Computed values

r2SCAN run on LiCaZr2F11 (space group C2/m) finished: unit cell volume = 428.4 Å³, number of atoms in the cell = 30
r2SCAN run on Ta2Zn3Al (space group P63/mmc) finished: unit cell volume = 176.8 Å³, number of atoms in the cell = 12
PBE+D3(BJ) run on iron niobium sulfide (FeNbS₄) (space group P6̄m2) finished: unit cell volume (Z = 1) = 102.8 Å³
r2SCAN run on ThSc₂W₂Al₁₈ intermetallic (space group Fd3̄m) finished: unit cell volume = 3132 Å³, number of formula units Z = 8